DFT results

[r²SCAN] tetragonal SrMg2Ir2 (I4/mmm, no. 139): calculated band gap = 0.0 eV
[HSE] Ba4Te3S (Pmmm): calculated band gap = 2.3 eV
[HSE] MgGa2 (I4/mmm), (110) surface, 4.3 Å film: calculated band gap = 0.0 eV
[HSE] MgB2O4 (Pbcn): calculated band gap = 7.0 eV
[HSE12+SOC] Au5Zn4Al (P4/mmm), on the lattice of Pd5Zn4Al: calculated band gap = 0.0 eV
[HSE] orthorhombic Cs2NiCrS4 (Fddd, no. 70): calculated band gap = 0.9 eV
[HSE] rhombohedral LiLuC2O6 (R-3, no. 148): calculated band gap = 6.6 eV
[rev-vdW-DF2] trigonal Hf3Zr2SSe9 (P3m1, no. 156): calculated band gap = 0.2 eV